* Ge4RuP4 (P1), -3% biaxial strain parallel to (001): HSE theoretical lowest direct band-gap energy E_dir 1.952 eV, total energy per atom referenced to zero strain 25.32 meV/atom, average in-plane normal stress (+ tensile, − compressive) -7.781 GPa
* Sc4NiAu2Zn (R-3m): r²SCAN L* (CIELAB colour) 69, a* coordinate in CIELAB color space 2, b* 2, CIELAB chroma C* 3